DFT results

- Ti2Pt2GeSi in Pm: r²SCAN cell volume V 412.3 Å³, number of formula units Z 4
- IrPtRhY3Zn3 in P-6: r²SCAN cell volume V 171.6 Å³, number of formula units Z 1
- holmium scandium sulfide (Ho3ScS6) in Ia-3: r²SCAN cell volume V 1928 Å³, number of formula units Z 8
- La-Cu-Zn-Al compound LaCuZn2Al in Imm2: r2SCAN+D3(BJ) cell volume V (10 atoms) 186.7 Å³
- Pd4SiGe in P-6m2: MACE-MPA-0 (machine-learned potential) cell volume V (6 atoms) 89.22 Å³
- IMnSbTe2 in C2/m: r2SCAN+rVV10 cell volume V (20 atoms) 629.4 Å³, volume per atom 31.47 Å³
- Ag-Ni-Al compound AgNi3Al4 in P4/mmm: rev-vdW-DF2 cell volume V (Z = 1) 103.6 Å³, volume per atom 12.95 Å³
- Co-Cu compound CoCu in Pm-3m: MACE-MPA-0 (machine-learned potential) cell volume V (Z = 1) 23.30 Å³